Simulation summary

We ran G0W0@PBEsol on trigonal Zn₂SrSb₂ (P3̄m1, #164) (start: PBEsol) and found that its electron lifetime at 2 eV (G0W0 on PBEsol) is 14.8 fs, its hot-electron inelastic scattering length at 2 eV by G0W0 starting from PBEsol is 8.3 nm, its τh at 2 eV (G₀W₀, PBEsol starting point) is 9.5 fs, its hot-hole inelastic scattering length at 2 eV by G0W0 starting from PBEsol is 4.4 nm and its hot-electron inelastic scattering length at 5 eV by G0W0 starting from PBEsol is 1.8 nm.